At the DFT (r2SCAN) level, tetragonal CsRbMgF4 in I4mm shows a 11 component of the elastic stiffness tensor in Voigt notation of 79.5 GPa, a 12 component of the elastic stiffness tensor in Voigt notation of 32.4 GPa, a 13 component of the elastic stiffness tensor in Voigt notation of 21.2 GPa, a 33 component of the elastic stiffness tensor in Voigt notation of 52.7 GPa, a 44 component of the elastic stiffness tensor in Voigt notation of 9.8 GPa and a 66 component of the elastic stiffness tensor in Voigt notation of 38.9 GPa.